Calculated properties

crystal & space group & system & method & remark & result & lab value \\
\hline
BaTa2O6 (barium metatantalate) & P4/mmm & - & GAM & - & wavenumber of the lowest-lying optical phonon at the Brillouin zone centre (negative if imaginary) -186.1 cm^-1; mean high-frequency relative permittivity 5.417; mean long-wavelength refractive index 2.328; signed birefringence (n_ε − n_ω) -0.043 & - \\
GaN(0001) with a Fe2As overlayer & - & - & r2SCAN with HSE06 band edges & this method failed its lab check & φ_Bn 0.28 eV; φ_Bp 2.88 eV & - \\
WZn6 & Fm-3m & Ta on the W site (Ta(W)), substitution level 1/4 & r2SCAN-L & doubtful: it includes the strain energy of another functional's geometry & energy of substitution 0.2 eV & - \\
Nb4Ni5Sn5 & I-4 & - & DFT-r2SCAN & - & distance to the convex hull 0.0 meV/atom; atomization energy per atom 4.96 eV per atom; calculated density 8.02 g/cm³; spin-orbit-corrected formation energy per atom -0.295 eV per atom & - \\
Ti2TaW5 & P4_2/mmc & - & N12 & - & formation energy 0.0 eV per atom & - \\
Nb2Ni3B2 & Cmmm & - & DFT-r2SCAN & - & bulk modulus B_0 245 GPa & - \\
γ-indium monoselenide & R3m & +3.38% shear deformation between [1-100] and [11-20] & HSE06+D3 & - & wavenumber of the lowest-lying optical phonon at the Brillouin zone centre (negative if imaginary) 39.68 cm^-1 & - \\
Lu6As2PSb3 & C2/m & - & DFT-PBEsol & - & wavenumber of the lowest-lying optical phonon at the Brillouin zone centre (negative if imaginary) 64.12 cm^-1 & - \\
Er(IO3)3 & P21/c & - & DFT-r2SCAN & 4f levels left out & distance to the convex hull 0.0 meV/atom; calculated density 5.82 g/cm³; spin-orbit-corrected formation energy per atom -1.057 eV per atom & Er(IO3)3 (phase not stated): density 5.95 g/cm³ (calculated X-ray density), formation enthalpy -330 kcal/mol, or -1.1 eV/atom (298 K) \\
Rb3ScU2Se6 & C2/m & - & r2SCAN+rVV10 & - & Se 4p orbital occupancy per atom 4.8; VBM-referenced center of mass of the occupied Se 4p partial DOS -3.41 eV & - \\
Ca2ZnMoO6 & R3 & at 300 K & DFT-r2SCAN & - & median phonon MFP for thermal transport 14 nm; median group velocity of heat-carrying phonons 3.0 km s⁻¹; median lifetime of the phonons responsible for heat conduction 4.4 ps & - \\
Sc2Pd2Ge3 & Cmcm & - & DFT-r2SCAN & - & N_3d(E_F) of Sc in states/(eV·Sc atom) 0.78; N_4d(E_F) of Pd in states/(eV·Pd atom) 0.37; N_4s(E_F) of Ge in states/(eV·Ge atom) 0.017; N_4p(E_F) of Ge in states/(eV·Ge atom) 0.34 & - \\
RbSb(PO4)2 & P-3 & - & DFT-r2SCAN & - & P 3p orbital occupancy per atom 1.1; VBM-referenced center of mass of the occupied P 3p partial DOS -5.09 eV; O 2p orbital occupancy per atom 5.0; VBM-referenced center of mass of the occupied O 2p partial DOS -2.79 eV & - \\
Cs2SrAs2O7 & C2/c & - & DFT-r2SCAN & - & formation energy -2.1 eV per atom & - \\
La3BeScS7 & P6_3 & - & DFT-HSE06 & - & theoretical minimum vertical gap between the valence and conduction bands 1.98 eV; theoretical band gap including spin-orbit coupling 1.92 eV & - \\
Ru4Cu & I4/m & +5.4% shear deformation between [100] and [001] & DFT-PBEsol & - & electronic DOS in a window of about ±0.2 eV centered on the Fermi energy 1.209 states/eV per atom; strain energy E_s 21.33 meV/atom; τ 9.589 GPa & - \\